First-principles data

When VWC2 (space group Imm2) is calculated with DFT-r2SCAN, the unit cell volume (Z = 2) is 79.11 Å³. When IrBe2 (space group Cmcm) is calculated with r²SCAN+rVV10, the unit cell volume is 120.0 Å³ and the number of formula units Z is 4. When Y2Si (space group R-3m) is calculated with mBEEF, the unit cell volume (hexagonal axes, 9 atoms) is 275.6 Å³. We ran DFT-PBEsol on CdPbSe2 (space group R-3m) and found that its unit cell volume (hexagonal axes) is 303.1 Å³ and its number of formula units Z is 3. We ran DFT-r2SCAN on Mg2AlO2(BO3) (space group P2/m) and found that its unit cell volume is 161.1 Å³ and its number of atoms in the cell is 18. When ordered MoSe0.5S1.5 (space group P3m1) is calculated with HSE06+D3, the unit cell volume (6 atoms) is 102.9 Å³ and the volume per atom is 17.15 Å³. When ThNi2Si (space group Cmcm) is calculated with DFT-r2SCAN, the unit cell volume (16 atoms) is 265.9 Å³. We ran PET-MAD-S 1.6 (machine-learned potential) on ScNb4Cu (space group P4/mmm) and found that its unit cell volume is 106.5 Å³, its number of formula units Z is 1 and its volume per atom is 17.74 Å³. When epsilon-Bi2O3 (space group Pccn) is calculated with r²SCANh, the unit cell volume (Z = 4) is 363.0 Å³. When SbAsTeSe2 (space group R3m) is calculated with r²SCAN+D4, the unit cell volume (hexagonal axes) is 404.8 Å³ and the number of formula units Z is 3. When Ba2HfNbO6 (space group P4/mmm) is calculated with DFT-PBEsol, the unit cell volume (Z = 1) is 139.5 Å³. We ran DFT-PBE on CaTiO3 (space group R3m) and found that its unit cell volume (hexagonal axes, Z = 3) is 179.0 Å³. We ran SevenNet-0 (machine-learned potential) on SiO2 (space group Pna2_1) and found that its unit cell volume (Z = 4) is 187.1 Å³. We ran MACE-MPA-0 (machine-learned potential) on CsTcF6 (space group R-3m) and found that its unit cell volume (hexagonal axes, Z = 3) is 489.6 Å³. When ZnSe (space group Cm) is calculated with WC, the unit cell volume (Z = 6) is 275.6 Å³. We ran PET-MAD-S 1.6 (machine-learned potential) on Ag6STeI2 (space group C2) and found that its unit cell volume is 521.6 Å³, its number of atoms in the cell is 20 and its volume per atom is 26.08 Å³. When InGaP2O8 (space group C2) is calculated with DFT (LDA), the unit cell volume is 327.5 Å³, the number of formula units Z is 2 and the volume per atom is 13.64 Å³. We ran r²SCAN+U+rVV10 on Mn4AsBr5 (space group Cm) and found that its unit cell volume (Z = 2) is 601.0 Å³. When ScInN2 (space group Cmmm) is calculated with DFT-PBE, the unit cell volume is 294.4 Å³ and the number of atoms in the cell is 24. We ran DFT-r2SCAN on CsCd4As3 (space group P4/mmm) and found that its unit cell volume (Z = 1) is 224.9 Å³. When BaSrSn2Zn2Sb4 (space group Cm) is calculated with DFT-r2SCAN, the unit cell volume is 617.9 Å³ and the number of formula units Z is 2. We ran DFT-r2SCAN on CoAlB (space group Cmcm) and found that its unit cell volume is 120.6 Å³ and its number of formula units Z is 4. We ran r²SCAN+U on Na3MoO4 (space group P-1) and found that its unit cell volume (16 atoms) is 192.5 Å³ and its volume per atom is 12.03 Å³. We ran PET-OMAD-S (machine-learned potential) on Na2ZnSnSSe3 (space group Cm) and found that its unit cell volume (16 atoms) is 397.9 Å³ and its volume per atom is 24.87 Å³. We ran PET-OMAD-S (machine-learned potential) on Ta2V (space group P4/mmm) and found that its unit cell volume is 96.70 Å³ and its number of atoms in the cell is 6. We ran DFT-r2SCAN on LaTiO (space group P4/nmm) and found that its unit cell volume (6 atoms) is 107.6 Å³. When RuNiSi4 (space group P4/mmm) is calculated with DFT-r2SCAN, the unit cell volume is 83.19 Å³ and the number of formula units Z is 1. When Zn4Sb2S (space group I4/mmm) is calculated with r²SCAN+SOC, the unit cell volume (14 atoms) is 313.7 Å³. We ran HSE12s on Co3NiGe4 (space group C2/m) and found that its unit cell volume (16 atoms) is 204.1 Å³. We ran rev-vdW-DF2 on Ag2AlF5 (space group I4mm) (remark: doubtful) and found that its unit cell volume is 239.2 Å³, its number of formula units Z is 2 and its volume per atom is 14.95 Å³. We ran DFT-PBE on SnC3 (space group P-4m2) and found that its unit cell volume (4 atoms) is 41.63 Å³. We ran DFT-PBEsol on Zr3CoBi (space group P21/m) and found that its unit cell volume (10 atoms) is 206.0 Å³ and its volume per atom is 20.60 Å³.